DFT results

Q: What does DFT (r2SCAN) give for LuYSc<sub>2</sub>O<sub>6</sub> in Imm2, orthorhombic?
A: The unit cell volume (20 atoms) is 247.8 Å³ and the volume per atom is 12.39 Å³.

Task: estimate the r²SCAN+rVV10 result for CsKEu2I6 in Amm2.
Answer: volume of the unit cell 947.6 Å³ and number of formula units Z 2

Task: estimate the DFT (r2SCAN) result for Sc<sub>3</sub>Co<sub>2</sub>Si<sub>3</sub> in Cmcm, orthorhombic.
Answer: conventional cell volume (Z = 4) 497.9 Å³

Q: What does DFT (r2SCAN) give for SrSiO<sub>2</sub>(OH)<sub>2</sub> in Cc, monoclinic?
A: The unit cell volume (Z = 4) is 348.5 Å³.

Q: What does EAM (force field) give for FeCuNi<sub>2</sub> in P2/m, monoclinic?
A: The conventional cell volume is 45.27 Å³ and the number of atoms in the cell is 4.

Q: What does MACE-MPA-0 (machine-learned potential) give for PtCoAl in P6<sub>3</sub>/mmc, hexagonal?
A: The cell volume is 80.13 Å³ and the number of atoms in the cell is 6.

Q: What does r²SCAN+rVV10 give for MnHfCl<sub>6</sub> in R-3, rhombohedral?
A: The unit cell volume (hexagonal axes, 24 atoms) is 564.3 Å³.

Task: estimate the DFT (r2SCAN) result for Rb<sub>3</sub>Li<sub>2</sub>F<sub>5</sub> in I4/mmm, tetragonal.
Answer: cell volume (20 atoms) 322.0 Å³ and volume per atom 16.10 Å³

Q: What does DFT (r2SCAN) give for Gd<sub>2</sub>AlGe<sub>2</sub>H in P4/mbm, tetragonal?
A: The unit-cell volume is 217.1 Å³, the number of formula units Z is 2 and the volume per atom is 18.09 Å³.

Task: estimate the DFT (LDA) result for PbHgSTe in Pmm2, orthorhombic.
Answer: unit cell volume 110.9 Å³, number of atoms in the cell 4 and volume per atom 27.71 Å³

Task: estimate the DFT (r2SCAN) result for Re<sub>4</sub>FeAlB<sub>2</sub> in P-6m2, hexagonal.
Answer: unit-cell volume 99.04 Å³ and number of formula units Z 1

Task: estimate the DFT (r2SCAN) result for PtIrGeSi<sub>3</sub> in Cm, monoclinic.
Answer: cell volume (12 atoms) 192.9 Å³